When NiV2O4(SeO3)2 (P-1) is calculated with r²SCAN+U, the magnetic moment is 0.00 μB per formula unit.
When AlNi$_{2}$Ge$_{2}$ (No. 164) is calculated with r²SCAN, the magnetic moment is 0.00 μB per formula unit.
When MnCuSrSe$_{3}$ (No. 63) is calculated with r²SCAN, the magnetic moment is 4.02 μB per formula unit.
When MgCuFeMo (No. 99) is calculated with GGA-PBE (remark: another spin order may be lower), the magnetic moment is 2.35 μB per formula unit.
When Fe$_{2}$LaGe$_{2}$ (No. 139) is calculated with r²SCAN, the magnetic moment is 5.44 μB per formula unit.
We ran r²SCAN on Mg$_{2}$LiNTe (No. 123) and found that its magnetic moment is 0.00 μB per formula unit.
When VScAsSe$_{2}$ (No. 10) is calculated with r²SCAN+rVV10 (remark: the magnetic order is undecided), the magnetic moment is 0.34 μB per formula unit.
We ran HSEsol on CsNa3CdTe3 (Pmm2) and found that its magnetic moment is 0.00 μB per formula unit.
When ReWS$_{3}$Se (No. 156) is calculated with revPBE, the magnetic moment is 0.01 μB per formula unit.
When NiLaSbH$_{2}$ (No. 194) is calculated with r²SCAN, the magnetic moment is 0.00 μB per formula unit.
We ran r²SCAN+U+rVV10 on Ti$_{2}$ZrCl$_{6}$ (No. 12) and found that its magnetic moment is 0.00 μB per formula unit.
When PbPtI6 (C2/c) is calculated with r²SCAN+rVV10, the magnetic moment is 0.00 μB per formula unit.